Simulation summary

Task: estimate the vdW-DF-cx result for CrB-type NbB.
Answer: cell volume V (8 atoms) 90.56 Å³

Q: What does r²SCAN give for Be₂PtZr₂ [P4/mbm]?
A: The cell volume (10 atoms) is 151.2 Å³.

Task: estimate the r2SCAN+U+rVV10 result for WF5 [C2/c].
Answer: unit cell volume 315.1 Å³ and number of formula units Z 4

Q: What does r²SCAN give for MoAlS₃ [R3̄]?
A: The unit cell volume (hexagonal axes) is 632.7 Å³ and the number of formula units Z is 6.

Q: What does PBE give for SiGe5N8 [R-3m]?
A: The volume of the unit cell (hexagonal axes, 42 atoms) is 417.1 Å³.

Task: estimate the HSE06 result for Ta₂YLuO₈ [P2].
Answer: cell volume V (12 atoms) 145.8 Å³

Task: estimate the r²SCAN result for ordered Sc₀.₅Al₀.₅N [R3̄m].
Answer: volume of the unit cell (hexagonal axes, 24 atoms) 236.4 Å³

Task: estimate the r²SCAN result for CuGeAsTe [C2/m].
Answer: unit cell volume 3534 Å³ and number of formula units Z 36

Q: What does HSEsol give for TlAl3Se5 [R3m]?
A: The unit cell volume (hexagonal axes, Z = 3) is 694.2 Å³.

Task: estimate the PBE result for Sn₂CaSrO₆ [P4/mmm].
Answer: unit-cell volume 136.4 Å³ and number of formula units Z 1

Q: What does PET-OMat-S (machine-learned potential) give for Ba2Ru2AsP [Imma]?
A: The unit-cell volume is 692.1 Å³, the number of atoms in the cell is 24 and the volume per atom is 28.84 Å³.

Task: estimate the r²SCAN result for LaAu5Ga3 [Cmcm].
Answer: volume of the unit cell 727.9 Å³ and number of formula units Z 4

Task: estimate the PET-OMat (a learned potential that was trained on PBE), at its own relaxed structure and not DFT's result for half-Heusler SnNiZr [F4̄3m].
Answer: unit cell volume (Z = 4) 231.1 Å³

Q: What does GFN1-xTB (tight binding) give for InAlPAs [P3m1]?
A: The cell volume is 94.99 Å³ and the number of formula units Z is 1.

Task: estimate the SevenNet-l3i5 (machine-learned potential) result for TiCaSeO₆ [P312].
Answer: unit cell volume (9 atoms) 112.0 Å³ and volume per atom 12.44 Å³

Task: estimate the PET-MAD-S 1.6+D3(BJ) (machine-learned potential) result for CdCl₂ [R3̄m].
Answer: volume of the unit cell (hexagonal axes, Z = 3) 222.1 Å³

Task: estimate the r2SCAN+rVV10 result for ordered CdTe₀.₅S₀.₅ [P4̄m2].
Answer: unit cell volume (4 atoms) 118.1 Å³

Task: estimate the r²SCAN result for CaKBO₃ [C2/c].
Answer: cell volume (Z = 4) 321.8 Å³

Q: What does r2SCAN+rVV10 give for C₁₂H₁₄N₂O₂S₄ [P2₁/c]?
A: The volume of the unit cell (Z = 2) is 722.8 Å³.

Task: estimate the HSE06 result for GaInO₃ II.
Answer: unit cell volume (Z = 2) 115.1 Å³

Q: What does r²SCAN give for Mn2FeAl [Imm2]?
A: The unit cell volume (Z = 2) is 103.6 Å³.

Q: What does SCAN+rVV10 give for GeSbTe3 [R3m]?
A: The cell volume V (hexagonal axes) is 447.4 Å³, the number of formula units Z is 3 and the volume per atom is 29.82 Å³.

Q: What does r²SCAN give for antiperovskite Ce3AlN [Pm-3m]?
A: The conventional cell volume is 118.5 Å³ and the number of formula units Z is 1.

Task: estimate the Stillinger-Weber (force field) result for Zn₃CdTe₄ [Pmm2].
Answer: volume of the conventional unit cell 237.6 Å³, number of formula units Z 1 and volume per atom 29.70 Å³

Q: What does PBEsol give for Hf2TiGeO8 [C222]?
A: The volume of the conventional unit cell is 298.7 Å³, the number of formula units Z is 2 and the volume per atom is 12.45 Å³.

Q: What does PBEsol give for PdFeSb₄ [P2₁/c]?
A: The conventional cell volume is 254.2 Å³ and the number of atoms in the cell is 12.

Q: What does SOGGA give for Ag2CuIn2 [C2/m]?
A: The unit cell volume (Z = 2) is 177.2 Å³.

Q: What does vdW-DF2 give for Co [Fm-3m]?
A: The conventional cell volume (4 atoms) is 46.77 Å³.

Task: estimate the PBEsol result for Ni₅PtMn₂ [P4/mmm].
Answer: cell volume (8 atoms) 91.66 Å³

Task: estimate the LDA result for CdMg₄Te₅ [I4̄m2].
Answer: volume of the conventional unit cell 647.8 Å³ and number of formula units Z 2

Task: estimate the PET-OMat-S (machine-learned potential) result for NiCo₇ [Fm3̄m].
Answer: volume of the conventional unit cell (32 atoms) 346.9 Å³ and volume per atom 10.84 Å³

Q: What does HSE06 give for Ag₄PtCu [C2/m]?
A: The unit cell volume (12 atoms) is 195.7 Å³.